DFT results

According to r2SCAN, B₇AsO₁₂ (space group P2₁3, no. 198) has an average volume per atom of 15.9 Å³/atom. According to r2SCAN+rVV10 shifted to the HSE06 gap, CsCoZrSe3 (space group P21/m) has a long-wavelength refractive index of 2.83, an electronic contribution to the dielectric constant of 7.99, a refractive index at 589 nm of 3.15, a Δn (long-wavelength limit) of 0.658, a 589 nm birefringence of 0.906 and a lowest photon energy with direct absorption coefficient α_dir ≥ 1 μm⁻¹ of 1.15 eV. According to BEEF-vdW, wolframite-type MgWO4 (space group P2/c) has a rigidity modulus μ of the isotropic aggregate of 54.3 GPa, an isotropic Young's modulus of 143 GPa, a Poisson's ratio of a randomly oriented polycrystal of 0.316, an elastic constant C11 of 205 GPa, an elastic constant C12 of 84.7 GPa and an elastic constant C13 of 89.8 GPa. According to r2SCAN+U+rVV10, Tl3Mn2Br3Cl4 (space group Immm) has a density of states effective mass for electrons of 1.2 m₀, a Nc at room temperature of 3.2e+19 cm^-3, an energy distance to the next-lowest conduction band with the same spin orientation of 0.21 eV, a mh* of 2.4 m₀, an effective hole mass for density of states calculations of 4.0 m₀ and a valence band effective density of states Nv at room temperature of 2e+20 cm^-3. At the r2SCAN level, Sc2Zr5O13 (space group R3) shows an E_form of -3.73 eV per atom. At the PBEsol level, Cd₂La₃In (space group P4/mmm, no. 123) shows a lowest Γ-point phonon frequency excluding acoustic modes (imaginary reported as negative) of 55.65 cm^-1. According to r2SCAN, Pd₂AuBi (space group Fm3̄m, no. 225) has a plasma frequency of 6.16 eV, a root mean square (RMS) electron velocity on the Fermi surface of 8.92 ×10⁵ m/s and a ρλ of 11.7 ×10⁻¹⁶ Ω m². At the r2SCAN+rVV10 level, Bi19Sb5Se36 (space group Pm) (no spin) shows an E_form of -0.38 eV per atom. At the r2SCAN level, a free-standing 2D crystal of InGa₃Te₂Se₂ (space group Cm, no. 8) (2-layer) shows a calculated band gap of 0.90 eV. At the r2SCAN level, Lu₃SiC (space group Cmcm, no. 63) shows a bulk modulus B0 of 94 GPa. At the r2SCAN level, Sc₆PdIn₅ (space group Cmmm, no. 65) shows an average partial charge on scandium by Bader partitioning of 1.34 e, an average partial charge on palladium by Bader partitioning of -1.66 e and an average partial charge on indium by Bader partitioning of -1.28 e. According to r2SCAN+rVV10, melt-quenched amorphous BSiOxNy (B:Si = 50:50, O:N = 95:5) (remark: a learned potential made the glass) has an electronic dielectric constant of 2.15 and a static dielectric constant of 3.63. According to r2SCAN with HSE06 band edges, O on P's site in Ca5Al2P6 (space group Pbam) (site 4h at 0.16 0.1 0.5) has a no. of unpaired e⁻ (charge +1) of 0.00, a no. of unpaired e⁻ (charge 0) of 1 and a no. of unpaired e⁻ (charge -1) of 0.00. According to r2SCAN+rVV10, MgCdSe2 (space group I-42d) (temperature: 300) has a LTC in the direction of easiest heat flow at room temperature from the phonon Boltzmann equation at the r2SCAN level of 5.22 W/m-K, a κL (avg., isotopically pure, 300 K, r2SCAN-BTE) of 5.31 W/m-K, a four-phonon contribution to the total scattering rate of heat-carrying phonons at room temperature (BTE, r2SCAN) of 19.4 %, a thermal-conductivity-weighted median phonon mean free path at room temperature from r2SCAN BTE calculations of 123.6 nm, a κL along a at room temperature (BTE, r2SCAN) of 5.22 W/m-K and a phonon thermal conductivity along b at room temperature from r²SCAN Boltzmann transport calculations of 5.22 W/m-K. According to rev-vdW-DF2, Pt₅PdTe₁₂ (space group C2/m, no. 12) has a calculated band gap of 0.00 eV. According to r2SCAN, Na₅NCl₂ (space group R3̄m, no. 166) has an E_form of -0.95 eV per atom. According to r2SCAN, HfTiNi₂Cu₂In₂ (space group P4̄m2, no. 115) (P4̄m2 chemical order, 33% hetero-pairs) has an electronic density of states near the Fermi level (within about 0.4 eV) of 0.404 states/eV per atom and a ΔE relative to the P4̄m2 ordered structure (100% unlike pairs) of 81.04 meV/atom. At the r2SCAN level, ZrNiGe half-Heusler shows a highest longitudinal piezoelectric constant e of 0.57 C/m², a max. longitudinal piezo coefficient d of 3.2 pC/N, a largest shear piezoelectric modulus d of 5.6 pC/N, a hydrostatic d coefficient magnitude of 0.0 pC/N, an effective g33 along the optimum direction of 15.5 mV m/N and a maximum thickness-mode electromechanical coupling coefficient k_t² of 0.6 %. At the HSE06 + SOC level, electron transport in tantalum monophosphide (space group I4₁md, no. 109) shows a maximum PF/τ at 600 K with a Seebeck coefficient of at least 100 μV/K in magnitude of 80 ×10¹⁰ W/(m K² s). At the HSE06 level, Sr₃Sn₂VO₉ (space group C2/m, no. 12) shows a largest absolute integrated magnetization in any V atomic sphere of 0.78 Bohr magnetons. According to r2SCAN, V4WRu3 (space group Pmmm) has a bulk modulus B0 of 261 GPa. At the r2SCAN with HSE06 band edges level, Al vacancy in CuAlS2 (space group P-4m2) (in the growth that favours it most) shows a formation energy at the VBM for charge state -3 of 5.49 eV. At the r2SCAN level, GaCr₂V₂Se₈ (space group Imm2, no. 44) shows a DOS-weighted average of E − EF over occupied V 3d states of -1.94 eV, a number of 4p electrons per selenium atom in filled states of 4.5 and a DOS-weighted average of E − EF over occupied Se 4p states of -3.13 eV. At the r2SCAN level, ScTi₃Mn₈ (space group Cm, no. 8) shows a magnetic moment per atom of 0.00 μB per atom.